{"compound": "orthorhombic BaLaNO3Si", "space_group": "Pnma", "method": "DFT (r2SCAN)", "cell volume V [Å³]": 406.6, "number of atoms in the cell": 28}
{"compound": "MnTi2O4", "space_group": "Pnnm", "method": "DFT (r2SCAN)", "unit cell volume (56 atoms) [Å³]": 626.1, "volume per atom [Å³]": 11.18}
{"compound": "orthorhombic MgO4V2", "space_group": "Cmcm", "method": "DFT-PBEsol", "unit cell volume [Å³]": 259.4, "number of formula units Z": 4, "volume per atom [Å³]": 9.265}
{"compound": "rhombohedral AuO2Y", "space_group": "R-3m", "method": "DFT-PBEsol", "conventional cell volume (hexagonal axes, 12 atoms) [Å³]": 194.0}
{"compound": "tetragonal Al2GaIr4RbSi", "space_group": "P4/nmm", "method": "DFT (r2SCAN)", "volume of the conventional unit cell (18 atoms) [Å³]": 350.1}
{"compound": "orthorhombic BiMg14Si", "space_group": "Amm2", "method": "DFT-PBE", "conventional cell volume (Z = 2) [Å³]": 727.4}
{"compound": "tetragonal C4NbZr4", "space_group": "I4/m", "method": "MS1", "unit cell volume [Å³]": 253.3, "number of formula units Z": 2}
{"compound": "Ti3MnCr4", "space_group": "Im-3m", "method": "DFT (r2SCAN)", "cell volume V [Å³]": 205.6, "number of formula units Z": 2}
{"compound": "orthorhombic germanium(IV) oxide (GeO2)", "space_group": "Pnma", "method": "DFT (r2SCAN)", "remark": "doubtful: it relaxed to a cell whose proportions differ from the given one's by over 8%", "conventional cell volume [Å³]": 144.5, "number of atoms in the cell": 12, "volume per atom [Å³]": 12.04}
{"compound": "KTaO3", "space_group": "Pm-3m", "method": "DFT (r2SCAN)", "unit-cell volume (5 atoms) [Å³]": 63.55, "volume per atom [Å³]": 12.71}
{"compound": "orthorhombic Hf2N4Zr", "space_group": "Cmcm", "method": "DFT (r2SCAN)", "cell volume V (Z = 4) [Å³]": 335.4}
{"compound": "tetragonal GeLaOPt", "space_group": "P4/nmm", "method": "DFT (r2SCAN)", "unit-cell volume [Å³]": 151.3, "number of formula units Z": 2, "volume per atom [Å³]": 18.91}
{"compound": "trigonal Ba2HfO9SrZr2", "space_group": "P-3m1", "method": "hybrid DFT (HSE06)", "unit cell volume [Å³]": 216.5, "number of atoms in the cell": 15}
{"compound": "orthorhombic AlAs3GaIn2P", "space_group": "Pmm2", "method": "PET-OMat-S (machine-learned potential)", "cell volume V [Å³]": 205.7, "number of formula units Z": 1}
{"compound": "SrAgAu2Zn", "space_group": "I-4m2", "method": "DFT (r2SCAN)", "unit cell volume [Å³]": 221.5, "number of atoms in the cell": 10}
{"compound": "LiSi2P3", "space_group": "Imm2", "method": "SevenNet-l3i5 (machine-learned potential)", "unit cell volume (12 atoms) [Å³]": 229.1}
{"compound": "Na2Ti6O11", "space_group": "C2/m", "method": "DFT (r2SCAN)", "volume of the unit cell (Z = 2) [Å³]": 428.6, "volume per atom [Å³]": 11.28}
{"compound": "monoclinic CaGa4Pd2Si2Sr", "space_group": "C2", "method": "vdW-DF-C09", "unit cell volume [Å³]": 374.7, "number of formula units Z": 2}
{"compound": "ScHO2", "space_group": "Cmc21", "method": "PET-MAD-S 1.6+D3(BJ) (machine-learned potential)", "volume of the conventional unit cell [Å³]": 166.0, "number of formula units Z": 4}
{"compound": "rhombohedral barium bismuth oxide", "method": "HISS", "cell volume V (hexagonal axes) [Å³]": 485.0, "number of atoms in the cell": 30}
{"compound": "orthorhombic Cd5S2Te3", "space_group": "Imm2", "method": "Stillinger-Weber (force field)", "cell volume V [Å³]": 600.8, "number of formula units Z": 2}
{"compound": "trigonal B5GaN5P", "space_group": "P3m1", "method": "GFN1-xTB (tight binding)", "cell volume V [Å³]": 121.7, "number of atoms in the cell": 12}
{"compound": "rhombohedral Ag6Cu", "space_group": "R-3", "method": "AM05", "cell volume (hexagonal axes, Z = 3) [Å³]": 335.1}
{"compound": "trigonal CMn3NZn", "space_group": "P-3m1", "method": "DFT (r2SCAN)", "volume of the conventional unit cell (Z = 2) [Å³]": 128.8}
{"compound": "ZrGeSb", "space_group": "P4/nmm", "method": "DFT (r2SCAN)", "cell volume V (6 atoms) [Å³]": 127.1}
{"compound": "Zr8Ga4B3C", "space_group": "R-3m", "method": "DFT (r2SCAN)", "cell volume V (hexagonal axes) [Å³]": 840.9, "number of formula units Z": 3, "volume per atom [Å³]": 17.52}
{"compound": "trigonal Ac3Fe2O9", "space_group": "P-3m1", "method": "r2SCAN+U", "conventional cell volume (Z = 1) [Å³]": 180.0, "volume per atom [Å³]": 12.86}
{"compound": "tetragonal AlPt4Zn3", "space_group": "I4/mmm", "method": "optB86b-vdW", "conventional cell volume [Å³]": 229.6, "number of atoms in the cell": 16, "volume per atom [Å³]": 14.35}
{"compound": "cubic CsPa2RbTe6", "space_group": "Fm-3m", "method": "DFT (r2SCAN)", "unit-cell volume [Å³]": 1674, "number of formula units Z": 4}
{"compound": "monoclinic BaBiCl5", "space_group": "C2/c", "method": "HSEsol", "unit-cell volume [Å³]": 992.6, "number of atoms in the cell": 28}
{"compound": "RhP", "space_group": "P63/mmc", "method": "DFT (r2SCAN)", "unit cell volume [Å³]": 57.70, "number of atoms in the cell": 4}
{"compound": "monoclinic Cl6Ge3Te2", "space_group": "P2_1/c", "method": "r2SCAN+rVV10", "unit cell volume (Z = 4) [Å³]": 1434}